compound, method, remark, hole Schottky barrier [eV]
largely disordered ScZn on amorphous HfSiO4 with 4.5 O/nm² between them, r²SCAN with HSE06 band edges, a learned potential made the glass; doubtful, 4.808